DFT results

Calculations on ordered Hf0.5Zr0.5Cu in P4mm with vdW-DF3-opt2 yield a DOS within ~0.2 eV of EF of 0.565 states/eV per atom and an average Fermi velocity of 4.762 10⁵ m/s.

With r2SCAN, we obtain for CsCl-type LaMg a magnetization M of 0.00 μ_B/atom.

Calculations on CsNaFe2I8 in P-3 with r2SCAN+U+rVV10 yield a minimum iron–iodine bond distance d_min of 2.55 Å, a minimum sodium–iodine bond distance d_min of 3.15 Å and a minimum cesium–iodine bond distance d_min of 4.20 Å.

With HSE06, we obtain for strontium lead fluoride (SrPbF6) in R-3 (at the lattice parameters of SrSnF6) (remark: without LO-TO splitting) an ω_max(Γ) of 573 1/cm.

With r2SCAN, we obtain for copper mercury aluminum sulfide (CuHg2AlS4) in I-4 a mass density of 5.90 g/cm3, a formation energy ΔEcp relative to the most competing phases of 16 meV/atom and a cohesion energy of 3.12 eV atom⁻¹.

With HISS, we obtain for the (001) surface of LaAgZn2 in Pnma (15.3 Å film) an electron work function of 2.84 eV.

With LDA, we obtain for C1 N1 Si2 Zr4 in P-3m1 a DOS within ~0.2 eV of EF of 0.352 states/eV per atom.

With r2SCAN, we obtain for hafnium palladium antimonide (HfPd8Sb2) in Immm a mean Bader atomic volume of hafnium of 12.4 Å³, a mean Bader atomic volume of palladium of 17.2 Å³ and a mean Bader atomic volume of antimony of 18.2 Å³.

Calculations on BaCaIr3Rh intermetallic in R-3m with PET-MAD-S 1.6 (machine-learned potential) yield a GH of 41.60 GPa, a polycrystalline Young's modulus (Hill) of 113.1 GPa, an elastic tensor component C11 of 194.4 GPa, an elastic tensor component C12 of 126.3 GPa, an elastic tensor component C13 of 89.63 GPa and an elastic tensor component C33 of 206.0 GPa.

With HSE06, we obtain for zinc-blende BeS in F-43m a calculated Eg (direct) of 6.80 eV.

With PET-OMAD-S (machine-learned potential), we obtain for rubidium lead iridium hydride (RbPbIrH6) in P3m1 a lowest optical phonon frequency at Γ (imaginary shown as negative) of 95.86 1/cm.

With r2SCAN+rVV10, we obtain for potassium calcium neptunium selenide (K2CaNpSe4) in P2/m a normalized first moment of the occupied Se 4p projected density of states about the VBM of -1.54 eV.

Calculations on a P_S center in rubidium silver sulfide (Rb2Ag4S3) in C2/m (Wyckoff position 4i (0.03, 0, 0.77), at the chemical potential limit that most favours the defect) with r2SCAN with HSE06 band edges yield a formation energy at the VBM for charge state 0 of 2.82 eV and a formation energy at the VBM for charge state -1 of 2.97 eV.

Calculations on Br8 Ge1 In6 in R-3 with r2SCAN+rVV10 yield a number of electrons in occupied 4p states per Br atom of 5.3 and a normalized first moment of the occupied Br 4p projected density of states about the VBM of -2.55 eV.

With r2SCAN, we obtain for a (103)-oriented surface of LiYBi2 intermetallic in P4/nmm a surface formation energy of 0.62 J/m2.

Calculations on conduction electrons in strontium gold scandium telluride (SrAuScTe3) in P2_1/m with HSE06 with spin–orbit coupling yield a max. power factor/τ (T = 300 K) of 3.7 ×10¹⁰ W/(m K² s), a max. power factor/τ (T = 600 K) of 10 ×10¹⁰ W/(m K² s) and a max. power factor/τ (T = 900 K) of 18 ×10¹⁰ W/(m K² s).

With the study of adsorption in HSE06+D4 (starting from r2SCAN's structures), we obtain for As3 Ge5 Pt8 Se8(001) in P1 (remark: on one of two sides that nearly tie) a S adsorption energy (HSE06+D4) of 0.54 eV and a hydrogen adsorption energy minus sulfur adsorption energy using HSE06 with the D4 dispersion correction of -0.97 eV.

With HSE06, we obtain for iron oxide (FeO2) in P4_2nm (-0.8% strain applied along the [100] axis) a maximum site-projected spin moment of 1.876 μB.

With r2SCAN, we obtain for Ag1 Ba3 O9 Sb2 in P-3m1 a DOS at the Fermi level (SOC included) of 0.08 per eV per atom.

Calculations on a neutral v_Nb center in strontium niobium oxide (Sr5Nb4O15) in P-3c1 (4c position, (x, y, z) = (0, 0, 0.09), niobium-rich environment) with r2SCAN yield a formation energy of 12.75 eV.

Calculations on sodium copper indium oxide (NaCu6InO8) in Pm-3 with r2SCAN yield an energy above hull (E_hull) of 58 meV/atom, a cohesion energy of 4.09 eV atom⁻¹ and a mass density of 6.46 g/cm3.

With r2SCAN, we obtain for a (10-12)-oriented surface of europium silver phosphide (EuAgP) in P6_3/mmc (outermost layer AgP, subsurface 2 Eu) an electron work function of 3.27 eV.

Calculations on barium bismuth copper oxide (Ba4Bi3CuO12) in I4/mmm with r2SCAN+U yield a V/N of 15.3 Å³/atom.

Calculations on Nb2Pt intermetallic in I4/mcm (+0.8% (001) biaxial strain) with HSE06 yield a DOS within ~0.2 eV of EF of 0.658 states/eV per atom, an elastic strain energy of 3.295 meV/atom and an average in-plane stress (tensile positive) of 3.738 GPa.

With r2SCAN, we obtain for PbWO4-III in P21/c an energy above hull (E_hull) of 23 meV/atom, a cohesion energy of 5.75 eV atom⁻¹, a mass density of 8.93 g/cm3 and a formation energy with SOC of -1.994 eV atom⁻¹. When PbWO4 (scheelite, I41/a) is measured, the density is 8.23 g/cm³ (single crystal, X-ray density, X-ray diffraction). When PbWO4 (tetragonal, I41/a) is measured, the formation enthalpy is -1121.3 kJ/mol (298 K).

With linear response in r2SCAN, we obtain for MgAl4 intermetallic in P-3m1 (spin-orbit: if heavy) a λep of 0.44.

With HSE06+D3, we obtain for Ge1 Se3 Sn1 in R3 a calculated Eg (direct) of 0.81 eV, a mass density of 5.70 g/cm3 and a formation energy ΔEcp relative to the most competing phases of 32 meV/atom.

With r2SCAN, we obtain for Ag6ZnAl in P-6m2 a DOS at the Fermi level of 0.29 per eV per atom.

With r2SCAN with the gap of HSE06, with independent particles, we obtain for CuAsO4 in C2/c a film k at 193 nm of 0.31 and a refractive index n of the film at 193 nm of 1.34.

Calculations on Er5Au2Bi intermetallic in I4/mcm with r2SCAN yield an interstitial electron count per f.u. of 0.12.

With r2SCAN, we obtain for C2 Cd1 N4 Zn1 in P-3m1 (superlattice period 3 + 3) an average electron effective mass of 0.68 m_e.

With r2SCAN+rVV10 with HSE06 band edges, we obtain for P42/mnm SnO2(100) on C2/c LuNbO4(110) a valence band discontinuity ΔEv (positive if higher in SnO2) of -0.929 eV and a conduction band discontinuity ΔEc (positive if higher in SnO2) of -3.28 eV.